First-principles data

rhombohedral antimony telluride (R-3m, No. 166) by r²SCANh -> T_Debye 148 K; vs measured: Debye temperature 160 K (approximate value)
Ag₃AlF₈ (P1, No. 1) by r²SCAN -> T_Debye 219 K, theoretical minimum κL 0.60 W/mK
tetragonal calcium tungstate by HSE06+D3 -> T_Debye 351 K; vs measured: Debye temperature 348.1 K (tetragonal, 295 K, from elastic constants, Hill average of single-crystal elastic constants)